Simulation summary

Task: estimate the HSE06 hybrid DFT result for Ba3O5Tl4 (R3m).
Answer: calculated lowest direct bandgap 2.58 eV

Q: What does r2SCAN+rVV10 give for V3Ni4Sb4 (P-43m)?
A: The formation energy is -0.2 eV per atom.

Q: What does r2SCAN meta-GGA give for C2NbSi (R3m)?
A: The DOS within ~0.2 eV of E_F is 0.440 states/eV per atom, the average v_F is 3.437 10⁵ m/s, the direction-averaged Drude plasma frequency is 3.749 eV, the free-carrier plasma energy in the ab plane is 3.792 eV, the intraband plasma energy for polarisation parallel to the c axis is 3.661 eV and the directionally averaged resistivity–mean free path product is 14.55 10⁻¹⁶ Ω m².

Q: What does r2SCAN+rVV10 give for LiLu2RbS4 (R-3m)?
A: The formation energy is -2.1 eV per atom.